Q: What does r²SCAN give for GaP?
A: The r2SCAN Boltzmann-transport lattice thermal conductivity κ_l along the best-conducting direction at 300 K is 102.30 W/m·K and the lattice thermal conductivity enhancement on isotopic purification at 300 K (r2SCAN) is 10.72 %.